Computed values

Q: What does r2SCAN+rVV10 give for monoclinic Pb2PuI6 (C2/m, monoclinic)?
A: The layer electron affinity is 3.38 eV, the layer net moment is 6 μB per formula unit, the layer thickness between outermost nuclei is 3.74 Å, the layer strain when freed is 0.0 %, the layer spacing in the crystal is 6.99 Å and the shortest contact between layers is 4.21 Å.

Q: What does r2SCAN+rVV10 give for triclinic PbC12N4H10Br2 (P-1, triclinic)?
A: The layer electron affinity is 4.32 eV, the layer thickness between outermost nuclei is 4.52 Å, the layer spacing in the crystal is 5.75 Å and the shortest contact between layers is 2.62 Å.

Task: estimate the r2SCAN+rVV10 result for monoclinic GaCrTe3 (P21/m, monoclinic).
Answer: layer electron affinity 4.73 eV, layer thickness between outermost nuclei 7.83 Å, layer spacing in the crystal 10.78 Å and shortest contact between layers 4.02 Å